crystal & symmetry & method & remark & bulk over shear modulus & longitudinal sound speed [km/s] & transverse sound speed [km/s] & mean sound speed [km/s] & Debye temperature [K] & minimum lattice thermal conductivity [W/(m K)] & observed \\
\hline
NaI & Fm$\bar{3}$m & r2SCAN+rVV10 & - & 1.72 & 2.97 & 1.70 & 1.89 & 176 & 0.35 & longitudinal speed of sound 2.72 km/s (298 K), transverse speed of sound 1.518 km/s (NaCl structure, polycrystal, derived from elastic constants and density, VRH average), Debye temperature 164 K (rocksalt, calorimetric, low-temperature limit) \\
Ti$_{2}$Mn$_{3}$Fe & R$\bar{3}$m & r²SCAN & metallic, and in good metals electrons carry most of the heat & 1.63 & 6.30 & 3.66 & 4.06 & 511 & 1.4 & - \\
TaNbP & Pnma & r²SCAN & metallic, and in good metals electrons carry most of the heat & 2.17 & 5.70 & 3.04 & 3.40 & 404 & 1.0 & - \\
Ba2Pt6SnB & R-3m & r²SCAN & metallic, and in good metals electrons carry most of the heat & 3.55 & 3.53 & 1.60 & 1.80 & 196 & 0.50 & - \\
YIrZn$_{4}$ & F$\bar{4}$3m & r²SCAN & - & 1.97 & 4.76 & 2.62 & 2.92 & 350 & 0.90 & - \\
Co$_{3}$Pt$_{7}$ & C2/m & r²SCAN & metallic, and in good metals electrons carry most of the heat & 2.50 & 4.53 & 2.31 & 2.59 & 319 & 0.87 & - \\
V$_{2}$Ru$_{3}$ & I4/mmm & r²SCAN & metallic, and in good metals electrons carry most of the heat & 2.41 & 6.38 & 3.30 & 3.69 & 461 & 1.3 & - \\
Fe$_{2}$TaIn & Fm$\bar{3}$m & r²SCAN & - & 1.70 & 4.91 & 2.82 & 3.13 & 378 & 0.96 & - \\
ordered In$_{1.5}$Ga$_{0.5}$O$_{3}$ & Ia$\bar{3}$ & r²SCAN & - & 2.46 & 6.28 & 3.22 & 3.61 & 466 & 1.3 & - \\
Rb$_{2}$MoO$_{2}$S$_{2}$ & C2/c & r2SCAN+rVV10 & - & 2.30 & 3.01 & 1.58 & 1.77 & 181 & 0.41 & - \\
YZn$_{6}$Ga$_{6}$ & Immm & r²SCAN & metallic, and in good metals electrons carry most of the heat & 5.05 & 3.76 & 1.49 & 1.69 & 197 & 0.57 & - \\
Ca$_{5}$LaIn$_{6}$ & Cmmm & r²SCAN & metallic, and in good metals electrons carry most of the heat & 1.81 & 3.77 & 2.12 & 2.36 & 230 & 0.47 & - \\